Calculated properties

K3AsSeS3 (space group R3c, #161) by r²SCAN -> ΔH_f -1.02 eV per atom
yttrium platinum aluminum silicide (Y3Pt5Al4Si2) (space group Immm, #71) by r²SCAN -> mass per unit volume 9.62 g/cc, energy relative to competing phases 88 meV atom⁻¹, atomization energy per atom 5.73 eV per atom, total DOS at the Fermi energy 0.24 per eV per atom
Mg2NCl (space group P3m1, #156) by r²SCAN -> volume 14.3 Å³ per atom
HfSnC2 (space group P-4m2) by r²SCAN -> calculated E_gap 0.95 eV